r2SCAN meta-GGA run on orthorhombic Y2CoPtAl4 (Amm2, no. 38) finished: volume-normalized absorption cross section of a small nanosphere in water (400–700 nm) = 17 μm²/μm³, volume-normalized absorption cross section of a small nanosphere in water (700–1350 nm) = 5.6 μm²/μm³
r2SCAN meta-GGA run on trigonal La2Au4ZnSn (P-3m1, no. 164) finished: volume-normalized absorption cross section of a small nanosphere in water (400–700 nm) = 22 μm²/μm³, volume-normalized absorption cross section of a small nanosphere in water (700–1350 nm) = 6.7 μm²/μm³
r2SCAN meta-GGA run on rhombohedral Sr3Pd7Si2 (R-3m, no. 166) finished: volume-normalized absorption cross section of a small nanosphere in water (400–700 nm) = 24 μm²/μm³, volume-normalized absorption cross section of a small nanosphere in water (700–1350 nm) = 6.2 μm²/μm³
r2SCAN meta-GGA run on tetragonal NiPt3 (I4/mmm, no. 139) finished: volume-normalized absorption cross section of a small nanosphere in water (400–700 nm) = 13 μm²/μm³, volume-normalized absorption cross section of a small nanosphere in water (700–1350 nm) = 2.6 μm²/μm³
r2SCAN meta-GGA run on orthorhombic TaCoNiRh (Pmmm, no. 47) finished: volume-normalized absorption cross section of a small nanosphere in water (400–700 nm) = 6.7 μm²/μm³, volume-normalized absorption cross section of a small nanosphere in water (700–1350 nm) = 2.0 μm²/μm³
r2SCAN meta-GGA run on tetragonal La3Co2(CN)2N (I4/mmm, no. 139) finished: volume-normalized absorption cross section of a small nanosphere in water (400–700 nm) = 14 μm²/μm³, volume-normalized absorption cross section of a small nanosphere in water (700–1350 nm) = 7.7 μm²/μm³
r2SCAN meta-GGA run on tetragonal La2Rh2Sn (P4/mbm, no. 127) finished: volume-normalized absorption cross section of a small nanosphere in water (400–700 nm) = 15 μm²/μm³, volume-normalized absorption cross section of a small nanosphere in water (700–1350 nm) = 4.9 μm²/μm³
r2SCAN meta-GGA run on CaMgSi2 (Pnma) finished: volume-normalized absorption cross section of a small nanosphere in water (400–700 nm) = 12 μm²/μm³, volume-normalized absorption cross section of a small nanosphere in water (700–1350 nm) = 7.4 μm²/μm³